First-principles data

CaC2 (space group I4/mmm), Al on C's site, in the growth that favours it most by r2SCAN with HSE06 band edges (remark: further charges may be stable) -> formation energy (charge +3, Fermi level at VBM) -5.39 eV
TiFe3Co4 (space group Pmmm) by r2SCAN with spin–orbit coupling -> anisotropy field 0.23 T, dimensionless magnetic hardness (κ) 0.25, theoretical (BH)_max 295 kJ/m³, spin-only magnetisation 1.87 T
calcium zinc oxysulfide (CaZnOS) (space group No. 186), O on the S site (OS) by r2SCAN with HSE06 band edges -> E_ZPL (hole capture, initial charge -2) 3.30 eV, Franck–Condon shift for hole capture at charge -2 1.15 eV, mean phonon energy of the q → q + 1 hole-capture transition with q = -2 37 meV, Huang–Rhys factor (lower bound) for hole capture in the -2 charge state 31.3, classical nonradiative hole-trapping barrier (defect charge -2 before capture) 1.00 eV, emission peak energy for radiative hole capture in charge state -2 2.15 eV
CuPt₂Se₄ (space group No. 10) by HSE06 -> calculated minimum direct energy gap 0.90 eV, calculated electronic band gap E_g with SOC included 0.49 eV, calculated minimum direct band gap with spin-orbit coupling 0.89 eV
TlFeW₂O₈ (space group No. 164) by r2SCAN+U -> calculated minimum direct energy gap 3.00 eV, calculated electronic band gap E_g with SOC included 2.92 eV
Zn₃GaAlSe₆ (space group No. 146), Al on the Ga site (AlGa), growth conditions giving the lowest defect formation energy by r2SCAN with HSE06 band edges -> energy of defect formation with the Fermi level at the gap centre -0.02 eV
LiNiF₃ (space group No. 167) by r²SCAN -> rigidity modulus 39 GPa, elastic modulus 102 GPa
Cs₃PuO₄(OH)₂·3H₂O (space group No. 15) by r2SCAN+U -> calculated minimum direct energy gap 2.74 eV, calculated electronic band gap E_g with SOC included 2.13 eV
SbO(AsO₄) (space group No. 19), native O interstitial (Oᵢ), growth conditions giving the lowest defect formation energy by r2SCAN with HSE06 band edges (remark: further charges may be stable) -> formation energy (charge +2, Fermi level at VBM) -0.41 eV, formation energy (charge +1, Fermi level at VBM) 1.79 eV, formation energy (charge 0, Fermi level at VBM) 3.36 eV, formation energy (charge -1, Fermi level at VBM) 6.73 eV, formation energy (charge -2, Fermi level at VBM) 10.04 eV
MgCdZn4Se6 (space group P3m1) by r²SCAN -> calculated direct gap E_g,dir 1.490 eV
CaAtF (space group No. 129) by r2SCAN with spin–orbit coupling -> band gap E_g including spin-orbit coupling (r2SCAN) 3.07 eV
ZnNi₂Se₃ (space group No. 164) by r²SCAN -> ε″ (interband, 3 eV) 9.4, ε″ (interband, 5 eV) 7.5